First-principles data

Compound	Space group	System	Functional	Result
C4H4AgF4N2NbO	Cmce, no. 64	-	r2SCAN+rVV10	band gap pressure coefficient -118 meV/GPa; calculated change in band gap per unit volumetric strain 3.27 eV; calculated direct band gap deformation potential ∂Eg,dir/∂ln V 3.27 eV; inverse volume compressibility 27.7 GPa
Sr2P2S6	P2_1/c, no. 14	N on the S site, atomic position 4e: 0.09, 0.2, 0.94	r2SCAN with HSE06 band edges	zero-phonon energy for electron capture at a centre of charge 0 3.00 eV; reorganization energy for electron capture by the q = 0 defect 0.98 eV; ⟨ħω⟩ (e⁻ capture, initial q = 0) 47 meV; classical ΔEb for nonradiative electron capture at charge 0 1.05 eV; vertical emission energy for radiative electron capture by the 0 state 2.03 eV; emission FWHM at 300 K for electron capture in charge state 0 0.60 eV